crystal; symmetry; method; valley splitting of the valence edge in PBE [meV]
InBi2PSe3; P3m1; PBE with spin-orbit coupling; 0.000